Computed values

Q: What does DFT (PBEsol) give for Ti2In2N (space group No. 166)?
A: The unit cell volume (hexagonal axes, 15 atoms) is 242.0 Å³.

Q: What does DFT (PBEsol) give for Ti2Si3 (space group Fdd2)?
A: The volume of the unit cell is 555.5 Å³ and the number of formula units Z is 8.

Task: estimate the DFT (LDA) result for ordered Zr0.5Ti0.5O2 (space group No. 4).
Answer: cell volume V 123.2 Å³ and number of atoms in the cell 12

Task: estimate the DFT (PBEsol) result for TaNbO5 (space group No. 6).
Answer: unit-cell volume (7 atoms) 96.27 Å³

Q: What does PET-OMAD-S (machine-learned potential) give for Ga2PN (space group No. 8)?
A: The cell volume V is 245.8 Å³ and the number of atoms in the cell is 16.

Task: estimate the WC result for LaZn2Al2 (space group P4/mmm).
Answer: unit cell volume (5 atoms) 96.54 Å³ and volume per atom 19.31 Å³

Task: estimate the r²SCAN+rVV10 result for KH2Cl3 (space group No. 4).
Answer: unit-cell volume (12 atoms) 265.3 Å³

Task: estimate the DFT (r2SCAN) result for C40 MoSi2.
Answer: cell volume (9 atoms) 119.9 Å³

Task: estimate the PET-OMat-S (machine-learned potential) result for HfZr6Ti5Fe2Se4 (space group No. 8).
Answer: cell volume (36 atoms) 644.9 Å³

Q: What does AM05 give for CoPt (space group Pm-3m)?
A: The cell volume V (2 atoms) is 25.96 Å³.

Q: What does DFT (r2SCAN) give for Rb2PtH4 (space group No. 136)?
A: The cell volume is 289.9 Å³, the number of atoms in the cell is 14 and the volume per atom is 20.71 Å³.

Q: What does DFT (r2SCAN) give for B5AlSb6 (space group No. 156)?
A: The unit cell volume is 236.8 Å³, the number of formula units Z is 1 and the volume per atom is 19.73 Å³.

Q: What does PBE+D3(BJ) give for In5Ga3Te2Se2S4 (space group P3m1)?
A: The cell volume V (16 atoms) is 434.6 Å³.

Q: What does r²SCANh give for Li2WO4 (space group R-3)?
A: The unit cell volume (hexagonal axes) is 1690 Å³ and the number of formula units Z is 18.

Q: What does DFT (LDA) give for Hg4ZnSe2Te3 (space group R3m)?
A: The unit cell volume (hexagonal axes) is 908.3 Å³ and the number of formula units Z is 3.

Q: What does EAM (force field) give for TaW2Mo2 (space group No. 42)?
A: The conventional cell volume (20 atoms) is 322.4 Å³.